In2Sn2Ag3Cu3 (space group Pm) by r²SCAN (remark: doubtful: the result may have an error that comes from the set-up or the analysis) => average first-shell bond length around the In site 2.877 Å